{"compound": "Ni₂SrF₆", "space_group": "P-31m, trigonal", "method": "r2SCAN+U", "electron effective mass [m_0]": 9.90}
{"compound": "Ta₃AgO₈", "space_group": "Ibam, orthorhombic", "method": "r2SCAN", "electric field gradient (EFG) V_zz at silver nuclei [×10²¹ V/m²]": -4.14, "silver electric field gradient (EFG) asymmetry parameter": 0.85}
{"compound": "BiAl2S4", "space_group": "P4/nnc", "system": "F on S's site", "method": "r2SCAN with HSE06 band edges", "photoluminescence linewidth at 300 K for recombination of a valence-band hole with the defect in charge state 0 [eV]": 0.53}
{"compound": "Zr₂HfS₆", "space_group": "P-31m, trigonal", "method": "LAK", "computed band gap [eV]": 1.41}
{"compound": "Cd2Zn2S3Te", "space_group": "R3m", "method": "optB88-vdW", "volume [A^3/atom]": 25.4}
{"compound": "UPu6O12", "space_group": "R-3", "method": "r2SCAN+U", "abs(m_spin) on U (SOC) [Bohr magnetons]": 0.93, "net spin moment with SOC [μB per formula unit]": 29.07}
{"compound": "Hf₃Sc₂BP₃", "space_group": "P6₃/mcm, hexagonal", "system": "(11-22) surface", "method": "PBEsol", "surface energy γ [J/m^2]": 1.82}
{"compound": "RhLaAsO", "space_group": "P4/nmm, tetragonal", "system": "neutral rhodium monovacancy, cell size N_atoms = 32", "method": "r2SCAN", "D(E) averaged from about 0.4 eV below to about 0.4 eV above E_F [states/eV per atom]": 0.379}
{"compound": "Ga₂AgBaGe", "space_group": "Imm2, orthorhombic", "method": "r2SCAN", "mean Bader effective charge Q_B of Ba [e]": 1.24, "mean Bader effective charge Q_B of Ag [e]": -0.38, "mean Bader effective charge Q_B of Ga [e]": -0.09, "mean Bader effective charge Q_B of Ge [e]": -0.67}
{"compound": "NiP₃O₉", "space_group": "Pccn, orthorhombic", "method": "r2SCAN+U", "electron effective mass [m_0]": 1.50}
{"compound": "CuCo₃Mo₃", "space_group": "R3m, rhombohedral", "system": "external pressure of 8 GPa", "method": "PBEsol", "volume [A^3/atom]": 12.4}
{"compound": "GaMn₂Nb", "space_group": "Fm-3m, cubic", "system": "collinear AFM, moments changing sign from one (110) plane to the next", "method": "AM05", "magnetization M [μ_B/atom]": 0.00}
{"compound": "rhombohedral antimony telluride", "space_group": "R-3m, rhombohedral", "method": "AMSET without the carriers' screening of phonons (r2SCAN's bands fitted to HSE06's, with spin-orbit coupling)", "AMSET-predicted Seebeck coefficient α at 900 K for 10¹⁹ cm⁻³ electron doping [μV/K]": -133, "Fröhlich scattering rate for electrons in the pristine material at 900 K [per ps]": 69.0}
{"compound": "C₁₅H₁₆O₂S₂", "space_group": "P-1, triclinic", "method": "HSE06", "computed band gap [eV]": 4.13}
{"compound": "BiGaZrO5", "space_group": "C2/c", "system": "holes", "method": "r2SCAN + SOC", "Seebeck coefficient (1e+18 cm⁻³ doping, 300 K) [μV/K]": 517, "Seebeck coefficient (1e+19 cm⁻³ doping, 300 K) [μV/K]": 321, "Seebeck coefficient (1e+20 cm⁻³ doping, 300 K) [μV/K]": 145, "Seebeck coefficient (1e+21 cm⁻³ doping, 300 K) [μV/K]": 74}
{"compound": "IrAgCsF₆", "space_group": "C2, monoclinic", "method": "r2SCAN", "volume [A^3/atom]": 21.2}
{"compound": "GeVMoO₆", "space_group": "Pc, monoclinic", "method": "r2SCAN+U", "elastic constant C44 [GPa]": 134, "elastic constant C55 [GPa]": 133, "elastic constant C66 [GPa]": 219, "elastic constant C15 [GPa]": -7.7, "elastic constant C25 [GPa]": 1.7, "elastic constant C35 [GPa]": -3.0}
{"compound": "MgHg2CdSe4", "space_group": "I-42m", "system": "electrons", "method": "HSE06 + SOC", "highest power factor normalised by the relaxation time at 300 K [×10¹⁰ W/(m K² s)]": 1.2, "highest power factor normalised by the relaxation time at 600 K [×10¹⁰ W/(m K² s)]": 3.4, "highest power factor normalised by the relaxation time at 900 K [×10¹⁰ W/(m K² s)]": 6.1}
{"compound": "NbSb₃O₈", "space_group": "Pc, monoclinic", "system": "at T = 600 K", "method": "r2SCAN", "phononic part of the thermal conductivity [W m⁻¹ K⁻¹]": 1.8, "phonon thermal conductivity of the isotopically pure crystal [W m⁻¹ K⁻¹]": 1.8, "lattice thermal conductivity of a polycrystal with 100 nm grains [W m⁻¹ K⁻¹]": 1.7, "lattice thermal diffusivity (D_lat) [mm²/s]": 0.63, "C_V per unit volume [MJ/(m³ K)]": 2.88, "anharmonic phonon line width in % of frequency (heat-capacity-weighted average)": 5.9}
{"compound": "Ga₃AsS₃", "space_group": "Cm, monoclinic", "method": "HSE06 + SOC", "Seebeck coefficient at zero doping and 900 K with 1/τ(E) ∝ DOS(E) [μV/K]": -936}
{"compound": "Sr2Cu3InSn4", "space_group": "P-4m2", "method": "r2SCAN", "In quadrupolar coupling magnitude [MHz]": 112, "highest In NQR frequency [MHz]": 18.7}
{"compound": "In(110)/YbIn(100) interface", "method": "r2SCAN+rVV10", "interfacial work of separation [J/m^2]": 1.81, "d_min (film–substrate) [Å]": 3.13, "contact potential difference (CPD) [eV]": 1.11}
{"compound": "C₁₆H₁₄I₂N₂", "space_group": "P2₁/c, monoclinic", "method": "r2SCAN+rVV10", "C 2p electron count per atom (filled states)": 2.8, "occupied C 2p band centre relative to the VBM [eV]": -4.70, "H 1s electron count per atom (filled states)": 0.7, "occupied H 1s band centre relative to the VBM [eV]": -5.49, "N 2p electron count per atom (filled states)": 3.5, "occupied N 2p band centre relative to the VBM [eV]": -3.07}
{"compound": "Zr₂HfCaN₄", "space_group": "Imma, orthorhombic", "method": "r2SCAN", "ε_1 at 633 nm": -4.1, "imaginary permittivity ε″ at 633 nm": 2.0}